triclinic C16H11NO3 in P-1, No. 2 | r2SCAN+rVV10 shifted to the HSE06 gap | calculated excess of the optical onset over the energy gap: 0.04 eV | absorption threshold for vertical transitions at α = 10 μm⁻¹: 1.53 eV | direct absorption coefficient at 589 nm: 9.1 per μm | η_max of an ideal 0.5 μm thick solar cell (direct transitions only): 31.5 %
hexagonal Sc2Ir12Si7 in P-6, No. 174 | r2SCAN | calculated band-gap energy: 0.0 eV
monoclinic Ta2Ru2SiGe in Pm, No. 6 | HSE06 | calculated band-gap energy: 0.0 eV
Ti5RhSb2 in I4/mcm | r2SCAN | largest local moment: 0.48 μ_B | Js: 0.00 T | magnitude of the spin polarisation P at the Fermi energy: 0.00 % | energy by which FM order is favored over the best competing order: -5 meV per magnetic atom
O3-NaCoO2 in R-3m, No. 166, +0.5% axial strain in the [1-100] direction | PBEsol (remark: doubtful) | direction-averaged optical dielectric constant: 8.211 | direction-averaged n(0): 2.865
NdEuCuS3 in Pnma | r2SCAN | formation enthalpy: -1.9 eV per atom
tetragonal Sc3ZrAl2 in P4/mmm, No. 123 | r2SCAN | modulus of rigidity (G): 46.3 GPa | tensile modulus: 116 GPa | Poisson ratio (ν): 0.26 | D_calc: 3.72 g/cm3 | B: 79.7 GPa | elastic anisotropy index Aᵁ: 3.9
6H-perovskite Ba3YbRu2O9 | r2SCAN | occupation n_4d per Ru atom: 5.7 | barycentre of the filled part of the Ru 4d band referenced to the Fermi energy: -4.57 eV | occupation n_2p per O atom: 5.0 | barycentre of the filled part of the O 2p band referenced to the Fermi energy: -3.62 eV
tetragonal Fr2PBr5 in I4mm, No. 107 | r2SCAN+rVV10 | dNN(P–Br): 2.27 angstrom | dNN(Fr–Br): 3.75 angstrom
bowieite (Rh2S3) | LDA | formation enthalpy: -0.7 eV per atom; vs measured: formation enthalpy -262.8 kJ/mol (298 K)
tetragonal V2MoO6 in P42/mnm, No. 136 | PBEsol | bulk modulus B0: 269 GPa
Zn/AlSb (001) | r2SCAN with HSE06 band edges (remark: this method failed a lab check: a barrier's change between two contacts on one III–V crystal; this method failed a lab check: a barrier's change between two nitrides or other such compounds on Si or Ge) | Schottky barrier to the conduction band: 1.10 eV | Schottky barrier to the valence band: 0.47 eV
rhombohedral Sb2Te2Se in R3m, No. 160, electrons | r2SCAN with spin–orbit coupling (remark: The undoped crystal's own electrons and holes change the coefficient by 10 μV/K or more up to 10¹⁸ per cm³ at 300 K, up to 10¹⁹ at 600 K and up to 10²⁰ at 900 K, and the second set's often at heavier doping and lower temperature too. Those values, of which some even have their sign reversed, hang on the gap, and on giving electrons and holes the same relaxation time. r2SCAN usually makes a gap too narrow. HSE06 gives these bands a gap of 0.28 eV) | Seebeck coefficient (1e+18 cm⁻³ doping, 300 K): -275 uV/K | Seebeck coefficient (1e+19 cm⁻³ doping, 300 K): -146 uV/K | Seebeck coefficient (1e+20 cm⁻³ doping, 300 K): -76 uV/K | Seebeck coefficient (1e+21 cm⁻³ doping, 300 K): -51 uV/K
monoclinic KCu2(SeO4)2(OH)2 in C2/m, No. 12 | r2SCAN shifted to the HSE06 gap | calculated excess of the optical onset over the energy gap: 0.00 eV | absorption threshold for vertical transitions at α = 10 μm⁻¹: 1.53 eV | direct absorption coefficient at 589 nm: 2.0 per μm | η_max of an ideal 0.5 μm thick solar cell (direct transitions only): 27.0 %
cubic NiAuIn2 in Fm-3m, No. 225 | r2SCAN | net magnetic moment μ: 0.0 Bohr magnetons per atom
tetragonal Mg2RhCuSb2 (001) in P-4m2, No. 115 | r2SCAN | work function Φ: 4.0 eV